| crystal | symmetry | system | method | remark | formation energy [eV per atom] |
|---|---|---|---|---|---|
| CaLaY2Te4 (calcium lanthanum yttrium telluride) | Imma | Imma configuration, 62% heteroatomic pairs | PET-OMat-S (machine-learned potential) | - | -1.4 |
| CsRb2Au3As2 (cesium rubidium gold arsenide) | R-3m | - | hybrid DFT (HSE06) | doubtful: it includes the strain energy of another functional's geometry | -0.5 |
| BaScMg intermetallic | Imma | - | vdW-DF2 | - | 0.1 |
| LiVPtCd | F-43m | - | hybrid DFT (HSE06) | - | -0.2 |
| Zr2AgC (zirconium silver carbide) | R-3m | - | DFT (r2SCAN) | - | -0.5 |
| LaCo3Ni2 intermetallic | P6/mmm | - | DFT (r2SCAN) | - | 0.0 |
| Th2Ru2Pb intermetallic | Cmmm | - | DFT (r2SCAN) | - | -0.5 |
| ordered Al0.25Sc0.25In0.5N | R-3m | - | WC | doubtful: it includes the strain energy of another functional's geometry | -0.7 |
| YGa(BO3)2 | C2 | - | r2SCAN+rVV10 | - | -2.8 |
| BaIrF6 (barium hexafluoroiridate(IV)) | R-3m | - | DFT (r2SCAN) | - | -2.7 |
| Nb4Ir3Pt intermetallic | P2/m | - | SG4 | - | -0.6 |
| C13H11Cl2NO4 | P-1 | - | r2SCAN+rVV10 | - | -0.3 |